According to r2SCAN+rVV10, R-3m PtCoO2(01-12) on P4/mmm MnGa(101) has a work of separation of 2.31 J/m², a shortest distance across of 1.93 Å and a contact potential of 0.52 eV.
According to r2SCAN, YScRuSi2 in No. 119 has a bulk modulus of 126 GPa.
At the r2SCAN+DMFT at 600 K with a fixed double counting, paramagnetic level, V12Al3C8 in No. 193 shows a paramagnet's gap by DMFT of 0.0 eV, a mass enhancement by DMFT of 1.19, an electronic heat capacity coefficient γ by DMFT, per formula unit of 29.0 mJ/(mol K²), a largest instantaneous local moment along one axis by DMFT of 1.77 μB and a paramagnet's largest lasting local moment along one axis by DMFT of 0.10 μB.
At the r2SCAN level, Ca3Mg2Pt3 in No. 193 shows a plasma frequency of 2.97 eV, a rms Fermi velocity of 4.82 ×10⁵ m/s, a resistivity times mean free path of 28.7 ×10⁻¹⁶ Ω m², a lowest plasma frequency of 2.63 eV, a highest plasma frequency of 3.54 eV and a resistivity times mean free path along best axis of 20.2 ×10⁻¹⁶ Ω m².
At the SCAN+rVV10 level, FePd2Ni in No. 10 shows a density of states within about 0.2 eV of the Fermi level of 0.579 states/eV per atom, a mean Fermi velocity of 4.506 10⁵ m/s, a spin polarisation near the Fermi level of -54.49 % and a largest spin moment on one atom of 3.270 μB.
At the r2SCAN+rVV10 level, Hf2SnS3Se3 in No. 146 (using the Hf2TiS3Se3 cell parameters) shows a lowest optical phonon at the zone centre (negative if imaginary) of 55.30 cm⁻¹.
At the GW (G0W0 from r2SCAN) level, LiCuBi2Se4 in No. 10 shows a computed smallest direct gap of 1.039 eV.
According to r2SCAN, SrCuScSe2S in Cmcm has an electronic permittivity of 7.57, an ionic permittivity of 10.4, a refractive index of 2.75, a birefringence of 0.243, a reflectance below the gap of 0.218 and an electronic polarisability of 21.2 Å³ per formula unit.
According to r2SCAN, Mg2Zn3S4Se in No. 160 has a hole mass (harmonic mean over directions) of 0.452 m_e.
At the HSE06 level, interstitial nitrogen paired with a sulfur-on-nitrogen substitution in GaN (remark: S_N–N_i(+4) has rearranged away from the named sites; S_N–N_i(+4) may not be converged) shows a net spin moment (charge +4) of 0 μB.
At the r2SCAN shifted to the HSE06 gap+SOC level, TlPbBr2Cl in Cmcm shows a refractive index at long wavelengths of 2.25, an electronic permittivity of 5.06, a refractive index at 589 nm of 2.40, a birefringence at long wavelengths of 0.137, a birefringence at 589 nm of 0.183 and a Abbe number of 10.
According to r2SCAN+U, CsNp3O9 in No. 2 has an electrons per atom (filled shells, O 2p) of 4.5 and a band centre from the valence band top (filled shells, O 2p) of -2.93 eV.
At the r2SCAN level, Nb6Ni7 in R-3m shows an electrons per atom (filled shells, Nb 4d) of 4.3, a band centre from the Fermi level (filled shells, Nb 4d) of -2.41 eV, an electrons per atom (filled shells, Ni 3d) of 8.7 and a band centre from the Fermi level (filled shells, Ni 3d) of -2.44 eV.
According to r2SCAN+rVV10, SrLu2Se4 in No. 62 has a net moment of 0.0 μB/atom.
According to r2SCAN, CuTaGe in No. 139 has a phonon-limited resistivity at 300 K of 28 μΩ cm.
At the HSE06+SOC level, holes in RhSbSe in P213 shows a highest power factor over relaxation time (with a coefficient of at least 100 microvolt per K, 300 K) of 25 ×10¹⁰ W/(m K² s).
According to HSE06, KTiI3 in No. 1 has a sizes of the largest moments within atomic spheres (Ti) of 1.71 μB.
According to r2SCAN+rVV10, P63/mmc Ta3AlC2(0001) on P63/mmc Ti2AlN(0001) has a work of separation of 6.08 J/m², a shortest distance across of 2.97 Å and a contact potential of 0.26 eV.
At the r2SCAN+rVV10 level, Y6SbSe5 in C2/m shows a bulk modulus of 82 GPa.
At the r2SCAN+rVV10 level, rhombohedral Bi3Se4 (0001) on a rhombohedral Al2O3 (0001) substrate (remark: this method failed a lab check: work of separation) shows a work of separation of 0.481 J/m².
According to r2SCAN, Ti2Nb in No. 139 has a Neel temperature of 448 K, a mean field temperature of 648 K and a magnon bandwidth of 325 meV.
At the r2SCAN shifted to the HSE06 gap level, BaAgScSeS2 in No. 63 shows a refractive index at long wavelengths of 2.57, an electronic permittivity of 6.61, a refractive index at 589 nm of 2.85, a birefringence at long wavelengths of 0.123, a birefringence at 589 nm of 0.251 and an onset of direct absorption at 1 per μm of 2.16 eV.
According to r2SCAN, ZrCuGeAs in No. 129 has a plasma energy of 3.1 eV, a root mean square Fermi speed of 0.70 ×10⁶ m/s, a states of both spins at Fermi level of 0.12 per eV per atom, an electron phonon coupling lambda of 0.15, a transport electron phonon coupling of 0.15 and a phonon energy below which half of the transport coupling lies of 24 meV.
At the r2SCAN+rVV10 level, SrCaTe2 in No. 194 shows a gap slope with pressure of -58.3 meV/GPa, a computed gap slope with log volume of 2.23 eV, a computed least direct gap slope with log volume of 1.01 eV and a hydrostatic bulk modulus of 38.1 GPa.
At the r2SCAN+rVV10 level, PaZrI6 in No. 162 shows a field gradient Vzz (Zr) of -12.0 ×10²¹ V/m², a field gradient's asymmetry (Zr) of 0.00, a quadrupole coupling size (Zr) of 51.1 MHz, a highest NQR line (Zr) of 15.3 MHz, a field gradient Vzz (I) of 15.4 ×10²¹ V/m² and a field gradient's asymmetry (I) of 0.69.
At the r2SCAN level, BaSr2IrO5 in No. 71 shows an elastic constant (C44) of 71.7 GPa, an elastic constant (C55) of 54.7 GPa and an elastic constant (C66) of 29.2 GPa.
At the BEEF-vdW level, NbS2 in R-3m shows a density of states within about 0.4 eV of the Fermi level of 0.536 states/eV per atom.
At the r2SCAN level, Mo4FeB3 in No. 140 shows an energy of formation of -0.4 eV/atom.
At the HSE06 level, a chlorine-on-oxygen substitution in Li2Mg2(SO4)3 in No. 60 (crystallographic site 8d, x/a = 0.06, y/b = 0.45, z/c = 0.64) shows a transition level above valence band (+1/-1) of 3.50 eV and a transition level below conduction band (+1/-1) of 4.27 eV.
At the PBEsol level, Cs5Na3Te8 in No. 8 (remark: doubtful: the cells may differ in a second way, such as a distortion that only some of them made, so their differences needn't come from the stated change) shows a computed band gap of 0.8 eV.
At the r2SCAN+rVV10 level, amorphous Ta2O5-Nb2O5-GeO2 (molar ratio 48.6:38.3:13.1) (remark: a learned potential made the glass) shows an electronic dielectric constant of 4.17 and a static dielectric constant of 20.1.
According to r2SCAN, BeCdSn2As4 in No. 82 has a lattice constant a of 5.842 Å, a lattice constant c of 11.78 Å, a density of 5.439 g/cm³ and a mean distance to the nearest neighbour of 2.420 Å.